| compound | space group | theory | remark | magnetic moment [μB per formula unit] |
|---|---|---|---|---|
| EuCd₂ | Imma | PBEsol+SOC | other calculations of this phase find no net moment | 6.94 |